DFT results

Calculations on a neutral Co antisite on the Ta site (Co_Ta) in ordered Ta0.5Nb0.5Ru2Co in Pmm2, #25 (32-atom cell, from the pure elements) with TM (remark: doubtful: it includes the strain energy of another functional's geometry) yield a formation energy of 2.2 eV.

Calculations on a neutral Ca antisite on the Sc site (Ca_Sc) in Ca-Sc-Pt-Al compound CaScPt2Al in I-4m2, #119 (45-atom cell, from the pure elements) with SevenNet-l3i5 (machine-learned potential) yield a formation energy of 1.4 eV.